DFT results

C6N6O3 (space group No. 4) by r2SCAN+rVV10 -> mean C Bader volume 8.0 Å^3, mean O Bader volume 14.0 Å^3, mean N Bader volume 16.3 Å^3
AsMgNa (space group No. 129) by DFT (r2SCAN) -> mean Na Bader volume 10.9 Å^3, mean Mg Bader volume 6.7 Å^3, mean As Bader volume 51.1 Å^3
Cu3FePd12 (space group No. 123) by DFT (r2SCAN) -> mean Fe Bader volume 10.5 Å^3, mean Pd Bader volume 15.3 Å^3, mean Cu Bader volume 11.2 Å^3
scheelite-type barium tungstate by DFT (r2SCAN) -> mean Ba Bader volume 23.9 Å^3, mean W Bader volume 10.9 Å^3, mean O Bader volume 16.6 Å^3
Ni4Sr3Zn4 (space group No. 217) by DFT (r2SCAN) -> mean Sr Bader volume 19.6 Å^3, mean Ni Bader volume 16.8 Å^3, mean Zn Bader volume 21.7 Å^3
HfMn4Ti5 (space group No. 123) by DFT (r2SCAN) -> mean Hf Bader volume 22.6 Å^3, mean Ti Bader volume 11.3 Å^3, mean Mn Bader volume 17.6 Å^3
AlGa3Pd4 (space group No. 146) by DFT (r2SCAN) -> mean Pd Bader volume 18.2 Å^3, mean Ga Bader volume 12.5 Å^3, mean Al Bader volume 6.9 Å^3
Al3PdSc2 (space group No. 166) by DFT (r2SCAN) -> mean Sc Bader volume 12.3 Å^3, mean Pd Bader volume 28.8 Å^3, mean Al Bader volume 17.1 Å^3
F2Li2O2V (space group No. 8) by r2SCAN+U -> mean Li Bader volume 2.9 Å^3, mean V Bader volume 7.6 Å^3, mean O Bader volume 14.2 Å^3, mean F Bader volume 13.5 Å^3
Bi2Ca2Zn (space group No. 36) by r2SCAN+rVV10 -> mean Ca Bader volume 15.6 Å^3, mean Zn Bader volume 19.7 Å^3, mean Bi Bader volume 47.4 Å^3
Mg6AgAu (space group P-6m2) by DFT (r2SCAN) -> mean Mg Bader volume 8.4 Å^3, mean Ag Bader volume 52.3 Å^3, mean Au Bader volume 52.1 Å^3
Ba2BiCsO5 (space group No. 71) by DFT (r2SCAN) -> mean Cs Bader volume 33.7 Å^3, mean Ba Bader volume 24.7 Å^3, mean Bi Bader volume 12.8 Å^3, mean O Bader volume 15.9 Å^3
FeGaMnRu (space group No. 8) by DFT (r2SCAN) -> mean Mn Bader volume 10.8 Å^3, mean Fe Bader volume 11.9 Å^3, mean Ru Bader volume 17.5 Å^3, mean Ga Bader volume 12.5 Å^3
CaIn6Pd4 (space group No. 121) by DFT (r2SCAN) -> mean Ca Bader volume 15.3 Å^3, mean Pd Bader volume 21.7 Å^3, mean In Bader volume 23.5 Å^3
AgGeY (space group No. 189) by DFT (r2SCAN) -> mean Y Bader volume 16.0 Å^3, mean Ag Bader volume 21.4 Å^3, mean Ge Bader volume 24.6 Å^3
Ag5SeF4 (space group I4/m) by DFT (r2SCAN) -> mean Ag Bader volume 17.7 Å^3, mean Se Bader volume 21.4 Å^3, mean F Bader volume 12.0 Å^3